First-principles data

DFT (r2SCAN) run on Ba5Ru2O10 (space group C2221) finished: isochoric heat capacity (50 K) = 102 J/(mol K), isochoric heat capacity (100 K) = 199 J/(mol K), isochoric heat capacity (200 K) = 304 J/(mol K), isochoric heat capacity (298 K) = 355 J/(mol K), isochoric heat capacity (600 K) = 403 J/(mol K), isochoric heat capacity (1000 K) = 416 J/(mol K)
DFT (r2SCAN) run on Tb2RuB6 (space group Pbam) finished: energy above hull = 0.0 meV/atom, states at Fermi level = 0.08 per eV per atom, unenhanced Sommerfeld coefficient = 1.80 mJ/(mol K²), density = 8.27 g/cm³
DFT (r2SCAN) run on orthorhombic Hf3MgN (space group Cmcm, No. 63) finished: energy above hull = 99 meV/atom, cohesive energy = 5.86 eV/atom, states at Fermi level = 0.52 per eV per atom, unenhanced Sommerfeld coefficient = 6.15 mJ/(mol K²), density = 10.73 g/cm³, formation energy with spin-orbit coupling = -0.744 eV/atom
PBEsol+DMFT run on tetragonal MoZrN (space group P4/nmm, No. 129) finished: electronic heat capacity coefficient γ = 3.078 mJ/(mol K²)
r2SCAN+rVV10 run on non-crystalline B-Si-Al-O-N (cation ratio B:Si:Al = 64:19:17, N/(N+O) = 0.5) (remark: a learned potential made the glass) finished: vibrational entropy at 300 K = 1.29 k_B per atom, zero-point energy = 125 meV/atom
DFT (r2SCAN) run on tetragonal AuBaSi3 (space group I4mm, No. 107) finished: energy above hull = 65 meV/atom, cohesive energy = 4.28 eV/atom, states at Fermi level = 0.23 per eV per atom, unenhanced Sommerfeld coefficient = 2.75 mJ/(mol K²), density = 6.74 g/cm³, formation energy with spin-orbit coupling = -0.403 eV/atom
DFT (r2SCAN) run on rhombohedral Al7Au3Er (space group R-3c, No. 167) finished: isochoric heat capacity (50 K) = 69 J/(mol K), isochoric heat capacity (100 K) = 150 J/(mol K), isochoric heat capacity (200 K) = 226 J/(mol K), isochoric heat capacity (298 K) = 250 J/(mol K), isochoric heat capacity (600 K) = 268 J/(mol K), isochoric heat capacity (1000 K) = 272 J/(mol K)
r2SCAN+rVV10 run on orthorhombic La4P3Cl (space group Cmmm, No. 65) finished: energy above hull = 0.0 meV/atom, cohesive energy = 5.57 eV/atom, states at Fermi level = 0.37 per eV per atom, unenhanced Sommerfeld coefficient = 6.96 mJ/(mol K²), density = 5.25 g/cm³
DFT (r2SCAN) run on BaMg3Ni (space group Pm-3m) finished: energy above hull = 64 meV/atom, cohesive energy = 2.42 eV/atom, states at Fermi level = 0.56 per eV per atom, unenhanced Sommerfeld coefficient = 6.55 mJ/(mol K²), density = 3.45 g/cm³
DFT (r2SCAN) run on Co2Ni5Pt2 (space group C2/m) finished: energy above hull = 33 meV/atom, cohesive energy = 4.96 eV/atom, states at Fermi level = 0.95 per eV per atom, unenhanced Sommerfeld coefficient = 20.07 mJ/(mol K²), density = 12.5 g/cm³, formation energy with spin-orbit coupling = -0.056 eV/atom
DFT (r2SCAN) run on tetragonal Cu3RhLa2As4 (space group P-4m2, No. 115) finished: energy above hull = 120 meV/atom, cohesive energy = 4.43 eV/atom, states at Fermi level = 0.50 per eV per atom, unenhanced Sommerfeld coefficient = 11.7 mJ/(mol K²), density = 7.84 g/cm³
r2SCAN+rVV10 run on ZnTiF6·6H2O (space group R-3) finished: vibrational entropy (50 K) = 49 J/(mol K), vibrational entropy (100 K) = 133 J/(mol K), vibrational entropy (200 K) = 296 J/(mol K), vibrational entropy (298 K) = 434 J/(mol K), vibrational entropy (600 K) = 738 J/(mol K), vibrational entropy (1000 K) = 996 J/(mol K)
DFT (r2SCAN) run on Sc6RhGa5 (space group Cmmm) finished: energy above hull = 41 meV/atom, cohesive energy = 4.36 eV/atom, states at Fermi level = 0.39 per eV per atom, unenhanced Sommerfeld coefficient = 11.0 mJ/(mol K²), density = 5.45 g/cm³
DFT (r2SCAN) run on YAlSn2 (space group P4/mmm) finished: energy above hull = 101 meV/atom, cohesive energy = 3.94 eV/atom, states at Fermi level = 0.40 per eV per atom, unenhanced Sommerfeld coefficient = 3.76 mJ/(mol K²), density = 6.20 g/cm³, formation energy with spin-orbit coupling = -0.378 eV/atom
r2SCAN+rVV10 run on triclinic GaAuTe3 (space group P-1, No. 2) finished: energy above hull = 81 meV/atom, cohesive energy = 3.02 eV/atom, states at Fermi level = 0.04 per eV per atom, unenhanced Sommerfeld coefficient = 0.45 mJ/(mol K²), density = 7.19 g/cm³, formation energy with spin-orbit coupling = -0.143 eV/atom
PBEsol+DMFT run on tetragonal Pd4Mo (space group I4/m, No. 87), (001) biaxial strain, ε = +1% finished: electronic heat capacity coefficient γ = 12.150 mJ/(mol K²)